Calculated properties

Q: What does HSE06 give for the (O_{N}–Be_{B}) defect complex in c-BN (remark: shallow levels aren't counted)?
A: The charge state stable across the entire band gap is 0 e.